{"formula": "Na5Au10Ga16", "sg": "P63/m", "case": "(11-20) surface plane", "xc": "r2SCAN", "work function [eV]": 3.72}
{"formula": "FrCuAlF6", "sg": "Imma", "xc": "r2SCAN", "average volume per atom [Å³ per atom]": 14.6}
{"formula": "Sc4Ru3Al", "sg": "R-3m", "xc": "r2SCAN", "average Bader charge of Sc [e]": 1.46, "average Bader charge of Ru [e]": -1.76, "average Bader charge of Al [e]": -0.58}
{"formula": "Nb4C2SeSTe2", "sg": "Cm", "case": "+1.5% biaxial strain in the (100) plane", "xc": "HSE06+D3(BJ)", "average volume per atom [Å³ per atom]": 17.1}
{"formula": "Y2Au2Sn", "sg": "P42/mnm", "xc": "r2SCAN", "D_calc [g/cm^3]": 9.82, "E_compound − E_competing phases [meV/atom]": 40, "cohesive energy of the solid [eV/atom]": 4.59, "electronic DOS g(EF) [per eV per atom]": 0.33}
{"formula": "CuCoP", "sg": "P4/nmm", "xc": "PBEsol+DMFT", "largest screened d-shell local moment in the paramagnetic phase [μ_B]": 0.175, "max. d-shell μ_inst [μ_B]": 1.368, "quasiparticle mass renormalization": 1.231}
{"formula": "cubic BaF2", "case": "p-type conduction", "xc": "r²SCAN + SOC", "remark": "The holes are so heavy that they may hop rather than move in bands, which the calculation assumes", "thermopower at 900 K for a doping level of 1e+18 cm⁻³ [μV K⁻¹]": 961, "thermopower at 900 K for a doping level of 1e+19 cm⁻³ [μV K⁻¹]": 763, "thermopower at 900 K for a doping level of 1e+20 cm⁻³ [μV K⁻¹]": 565, "thermopower at 900 K for a doping level of 1e+21 cm⁻³ [μV K⁻¹]": 366}
{"formula": "Ti2V4C3S3", "sg": "C2/c", "xc": "r2SCAN", "3d orbital population per Ti atom (occupied states)": 2.9, "DOS-weighted average of E − EF over occupied Ti 3d states [eV]": -3.60, "3d orbital population per V atom (occupied states)": 3.9, "DOS-weighted average of E − EF over occupied V 3d states [eV]": -2.98, "2p orbital population per C atom (occupied states)": 3.4, "DOS-weighted average of E − EF over occupied C 2p states [eV]": -4.27}
{"formula": "V6MnCo", "sg": "Cmmm", "xc": "r2SCAN", "distance from Co to its farthest first-shell neighbor [angstrom]": 2.534}
{"formula": "SrMg2Al2", "sg": "I4/mmm", "xc": "r2SCAN", "unscreened intraband plasma energy [eV]": 4.93, "lowest principal unscreened plasma frequency [eV]": 4.67, "lowest plasmon energy [eV]": 11.31, "−Re(ε)/Im(ε) at a wavelength of 633 nm": 0.50, "solar absorptance of an opaque sample [%]": 40, "T_lum (film thickness 10 nm) [%]": 31}
{"formula": "Tl3Sc2PaS6", "sg": "C2/m", "xc": "r²SCAN+rVV10", "Fermi-level DOS projected onto Tl 6s orbitals (per eV per Tl atom)": 0.024, "Fermi-level DOS projected onto Tl 6p orbitals (per eV per Tl atom)": 0.75, "Fermi-level DOS projected onto Sc 3d orbitals (per eV per Sc atom)": 0.31, "Fermi-level DOS projected onto Pa 6d orbitals (per eV per Pa atom)": 0.13, "Fermi-level DOS projected onto Pa 5f orbitals (per eV per Pa atom)": 0.59, "Fermi-level DOS projected onto S 3p orbitals (per eV per S atom)": 0.055}
{"formula": "LuInTa2O8", "sg": "Cm", "xc": "PBEsol", "formation energy per atom [eV/atom]": -2.80}
{"formula": "Cs2SnS14", "sg": "P21/c", "xc": "r²SCAN+rVV10 shifted to the HSE06 gap", "calculated absorption edge offset above Eg [eV]": 0.07, "E_onset (direct absorption, α = 10/μm) [eV]": 3.02, "α_dir(589 nm) [per μm]": 0.00, "ideal solar conversion efficiency of a 0.5 micron thick PV cell without phonon-assisted absorption [%]": 12.4}
{"formula": "tetragonal CdZnTe2(112) [zincblende (110)]/chalcopyrite AgGaTe2(110) heterostructure, lattice match 2", "xc": "r²SCAN+rVV10 with HSE06 band edges", "remark": "not checked against measurements", "valence band offset of CdZnTe2 with respect to AgGaTe2 [eV]": -0.20, "conduction band offset of CdZnTe2 with respect to AgGaTe2 [eV]": 0.27}
{"formula": "FrTiCl3", "sg": "C2/m", "xc": "r²SCAN+U+rVV10", "energy above the convex hull [meV/atom]": 0.0, "D_calc [g/cm^3]": 4.34, "formation energy per atom including spin-orbit coupling [eV/atom]": -2.087}
{"formula": "GaAl2N3", "sg": "Cc", "case": "p-type conduction", "xc": "r²SCAN + SOC", "maximum PF/τ at room temperature [×10¹⁰ W/(m K² s)]": 37, "maximum PF/τ at 600 K [×10¹⁰ W/(m K² s)]": 79, "maximum PF/τ at 900 K [×10¹⁰ W/(m K² s)]": 110}